Calculated properties

Sr₂NbN₃ (C2/c, No. 15)
functional: DFT (PBEsol)
formation energy: -1.2 eV/atom

BaSrGe (F4̄3m, No. 216)
functional: GLLB-SC
mean electron effective mass: 1.05 m_e